Calculated properties

We ran r2SCAN with spin–orbit coupling on valence-band holes in B2 Mg1 O6 Pt1 (R3̄, rhombohedral) and found that its highest power factor normalised by the relaxation time at 300 K is 25 ×10¹⁰ W/(m K² s), its highest power factor normalised by the relaxation time at 600 K is 31 ×10¹⁰ W/(m K² s) and its highest power factor normalised by the relaxation time at 900 K is 28 ×10¹⁰ W/(m K² s).
We ran HSE06 on B2 O9 S2 (C2, monoclinic) and found that its calculated minimum direct band gap is 9.36 eV and its calculated Eg (with SOC) is 9.10 eV.
When TlCdF3 (Pm-3m) is calculated with r²SCAN, the bulk modulus B is 70 GPa. In experiments on it, the bulk modulus is 59.93 GPa (perovskite (cubic), 298 K, adiabatic, ultrasonic pulse).
When calcium cyanamide (R3̄m, rhombohedral) is calculated with r²SCAN, the Froehlich coupling parameter of the electron polaron is 2.21, the electron polaron stabilization energy is 136 meV, the polaron-renormalized electron effective mass is 0.95 mₑ, the Fröhlich polaron coupling constant for holes is 3.03, the binding energy of the hole polaron is 183 meV and the effective mass of the hole polaron is 2.1 mₑ.
When Fd-3m YNi2(110) on Pm-3m BaZrO3(110) is calculated with r2SCAN+rVV10, the minimum interfacial distance is 1.82 Å and the interface dipole potential step ΔV is 1.01 eV.
We ran r²SCAN on La₂MnPt₄Ge₃ (lanthanum manganese platinum germanide) (P4̄m2, tetragonal) and found that its size of the spin moment per manganese atom with spin-orbit interaction included is 3.91 μ_B.
When intermetallic Ca₂Pt₄Zn₃Ga (P4̄m2, tetragonal) is calculated with r²SCAN (remark: metallic, and in good metals electrons carry most of the heat), the Pugh's ratio B/G is 4.28, the longitudinal wave speed cL is 3.77 km/s, the transverse sound velocity is 1.59 km/s, the average speed of sound is 1.80 km/s, the Debye temperature is 203 K and the amorphous limit of the lattice thermal conductivity is 0.55 W m-1 K-1.
We ran r2SCAN+rVV10 on C₁₄H₂₀ClIrN₂S (P1̄, triclinic) and found that its m*_DOS (electrons) is 15 mₑ, its conduction-band effective DOS at 300 K is 1.4e+21 per cm³, its splitting between the lowest and second-lowest conduction bands is 0.01 eV, its mh* is 8.9 mₑ, its density of states effective mass of holes is 7.8 mₑ and its Nv at 300 K is 5.5e+20 per cm³.